Calculated properties

Ba<sub>3</sub>Ag<sub>2</sub>As<sub>4</sub> [C2/m] by r2SCAN+rVV10 → volume 28 A^3/atom
PtGeTe<sub>4</sub> [C2/m] by r2SCAN+rVV10 → elastic stiffness C11 61.8 GPa, elastic stiffness C12 55.5 GPa, elastic stiffness C13 35.1 GPa, elastic stiffness C22 126 GPa, elastic stiffness C23 25.1 GPa, elastic stiffness C33 115 GPa
Co3RuS8 [R-3] by DFT (r2SCAN) → shear modulus 80.6 GPa, E-modulus 200 GPa, lateral contraction ratio ν 0.24, volumetric mass density 5.16 g/cc, bulk modulus of elasticity 128 GPa, elastic anisotropy index Aᵁ 0.19
C<sub>6</sub>H<sub>10</sub>Cl<sub>6</sub>O<sub>2</sub> [P2<sub>1</sub>/c] by r2SCAN+rVV10 → B/G ratio 2.14, longitudinal speed of sound 3.12 km s⁻¹, transverse sound velocity 1.67 km s⁻¹, average elastic wave velocity v<sub>m</sub> 1.87 km s⁻¹, Debye temperature (Θ<sub>D</sub>) 238 K, κ<sub>ph</sub>,min 0.66 W m-1 K-1
Fd-3m LiZn(111) on Fm-3m Rb2SnCl6(111) by r2SCAN+rVV10 → shortest interfacial contact distance 2.52 Å, interface dipole barrier -0.60 eV
Zr2TiNb2N5 [I4mm], (110) surface, 4.4 Å film by DFT (r2SCAN) → density of states within about 0.2 eV of the Fermi energy 0.491 states/eV per atom
Ag<sub>2</sub>SnGeS<sub>4</sub> [Pmn2<sub>1</sub>] by DFT (r2SCAN) → shear modulus 14.2 GPa, E-modulus 38.4 GPa, lateral contraction ratio ν 0.35, volumetric mass density 4.75 g/cc, bulk modulus of elasticity 41.4 GPa, elastic anisotropy index Aᵁ 2.7
B2 ruthenium aluminide [Pm-3m] by optB88-vdW → density of states within about 0.4 eV of the Fermi energy 0.760 states/eV per atom
InSb<sub>2</sub>S<sub>4</sub>Cl [C2/m], antimony-site tin, 4i site at (0.45, 0, 0.22), under the growth conditions most favorable for the defect by r2SCAN+rVV10 with HSE06 band edges (remark: further charges may be stable) → midgap formation energy 0.23 eV
InAl<sub>2</sub>AsP<sub>2</sub> [P3m1] by DFT (r2SCAN) → hole effective mass (harmonic mean over directions) 0.287 m_e
TiRuTeO<sub>7</sub> [P2<sub>1</sub>2<sub>1</sub>2] by r2SCAN+rVV10 → E<sub>f</sub> -1.8 eV per atom
Zr<sub>2</sub>AgAl [I4/mmm] by HSE12s → computed band-gap energy 0.0 eV
In2P2O7 [P21/c], holes by r2SCAN+SOC (remark: The holes are so heavy that they may hop rather than move in bands, which the calculation assumes) → absolute Seebeck coefficient S(T = 300 K) at doping level N = 1e+18 cm⁻³ 706 μV/K, absolute Seebeck coefficient S(T = 300 K) at doping level N = 1e+19 cm⁻³ 508 μV/K, absolute Seebeck coefficient S(T = 300 K) at doping level N = 1e+20 cm⁻³ 311 μV/K, absolute Seebeck coefficient S(T = 300 K) at doping level N = 1e+21 cm⁻³ 123 μV/K
Y<sub>3</sub>GaS<sub>6</sub> [Cmc2<sub>1</sub>], antisite gallium on the sulfur sublattice, 4a site (0, 0.46, 0.77), most favorable growth conditions for the defect by r2SCAN with HSE06 band edges (remark: further charges may be stable) → formation energy at the VBM for charge state +3 -0.92 eV, formation energy at the VBM for charge state +2 0.46 eV, formation energy at the VBM for charge state +1 2.00 eV, formation energy at the VBM for charge state 0 4.05 eV, formation energy at the VBM for charge state -1 6.23 eV, formation energy at the VBM for charge state -2 8.96 eV
Sr<sub>2</sub>Pt<sub>4</sub>InAs<sub>3</sub> [P-4m2] by DFT (r2SCAN) → absolute value of the nuclear quadrupole coupling constant of indium 181 MHz, position of the highest-frequency peak in the indium NQR spectrum 30.1 MHz
NaKO [R3m] by HSE06+BSE → binding energy of the lowest Q = 0 exciton 0.681 eV, energy of the lowest optically active exciton 2.288 eV